Ga2Al3N3P2 [R3m], at 7.5 GPa; PBEsol; frequency of the lowest Γ-point optical mode (negative values denote imaginary frequencies) 55.00 cm-1
Ca3PBr3 [Pm-3m], -0.5% uniaxial strain along [001]; r²SCAN; frequency of the lowest Γ-point optical mode (negative values denote imaginary frequencies) 43.76 cm-1; average high-frequency dielectric constant 4.466; directionally averaged long-wavelength refractive index 2.113
NiCu2Al [P4/mmm]; EAM (force field); frequency of the lowest Γ-point optical mode (negative values denote imaginary frequencies) 132.1 cm-1
K2CdSnS4 [C2], +1.6% uniaxial strain along [010], other dimensions held; r²SCAN; frequency of the lowest Γ-point optical mode (negative values denote imaginary frequencies) 60.80 cm-1; average high-frequency dielectric constant 4.161; directionally averaged long-wavelength refractive index 2.040